SrGe2S5 (Cm, #8) was studied in r²SCAN, where its conventional cell volume (32 atoms) equals 877.8 Å³.
Within HSE, V3HfC3Si (R3m, #160) is found to have a conventional cell volume (hexagonal axes, 24 atoms) of 263.4 Å³.
Cd2BaP2 (P-3m1, #164) was studied in GGA-PBEsol, where its conventional cell volume equals 123.8 Å³, its number of formula units Z equals 1 and its volume per atom equals 24.75 Å³.
Within r2SCAN+rVV10, chalcopyrite AlCuSe2 is found to have a conventional cell volume of 341.8 Å³ and a number of formula units Z of 4.
Within GGA-PBE, TiSi2O6 (C2/c, #15) is found to have a conventional cell volume (36 atoms) of 434.3 Å³.
Within HSE, La5P3Te (Cm, #8) is found to have a conventional cell volume (Z = 2) of 566.6 Å³.
Within GFN1-xTB (tight binding), Ga3AlO6 (R3, #146) is found to have a conventional cell volume (hexagonal axes, 30 atoms) of 309.9 Å³.
Within r²SCAN, Ba2Si5N8 (Pmn21, #31) is found to have a conventional cell volume of 378.3 Å³ and a number of atoms in the cell of 30.
FeNiO3 (R32, #155) was studied in r2SCAN+rVV10, where its conventional cell volume (hexagonal axes) equals 280.5 Å³ and its number of formula units Z equals 6.
CdHgZn2Te4 (Cm) was studied in Stillinger-Weber (force field), where its conventional cell volume equals 495.8 Å³ and its number of atoms in the cell equals 16.
Within r²SCAN, B2 PtSc (Pm-3m, #221) is found to have a conventional cell volume of 35.63 Å³, a number of atoms in the cell of 2 and a volume per atom of 17.82 Å³.
Within GGA-PBEsol, Ga5PdRu4 (P4/mmm, #123) is found to have a conventional cell volume of 135.3 Å³ and a number of atoms in the cell of 10.
RuNb2 (P-3m1, #164) was studied in r²SCAN, where its conventional cell volume (3 atoms) equals 49.08 Å³.
Pt2CoFe9 (P2/m, #10) was studied in EAM (force field), where its conventional cell volume (Z = 1) equals 138.2 Å³.
Within WC, chalcopyrite ZnGeP2 (I-42d) is found to have a conventional cell volume of 316.6 Å³ and a number of formula units Z of 4.
defect chalcopyrite ZnGa2Te4 (I-4) was studied in r2SCAN+rVV10, where its conventional cell volume equals 421.1 Å³ and its number of formula units Z equals 2.